Simulation summary

When mobile electrons in 1T-ZrS₂ is calculated with r²SCAN+SOC (remark: The undoped crystal's own electrons and holes change the coefficient by 10 μV/K or more up to 10¹⁸ per cm³ at 900 K, and the second set's often at heavier doping and lower temperature too. Those values hang on the gap, and on giving electrons and holes the same relaxation time. r2SCAN usually makes a gap too narrow. HSE06 gives these bands a gap of 1.66 eV), the maximum power factor divided by relaxation time at 300 K is 23 ×10¹⁰ W/(m K² s), the maximum power factor divided by relaxation time at 600 K is 66 ×10¹⁰ W/(m K² s) and the maximum power factor divided by relaxation time at 900 K is 110 ×10¹⁰ W/(m K² s).
When Ag₃CuSe₂ [I4₁32, no. 214] is calculated with r²SCAN, the shear modulus of elasticity is 13.2 GPa, the modulus of elasticity in tension is 36.2 GPa, the Poisson coefficient is 0.38, the ρ_calc is 7.37 g cm⁻³, the bulk modulus under hydrostatic loading is 49.2 GPa and the universal anisotropic index is 0.02. As measured, Ag1.5Cu0.5Se (alloy, fcc, Fm-3m) has a density of 7.95 g/cm³ (523 K, X-ray diffraction).
We ran r²SCAN+rVV10 with HSE06 band edges on S on O's site in SbPO4 [P21/m] (site 2e at 0.39 0.25 0.55) (remark: further charges may be stable) and found that its free-to-bound emission linewidth at 300 K (electron capture in charge state +1) is 0.64 eV.
When Ca₄Ag₃ [R3̄m, no. 166] is calculated with r²SCAN, the electronic density of states at the Fermi level N(EF) is 0.91 per eV per atom.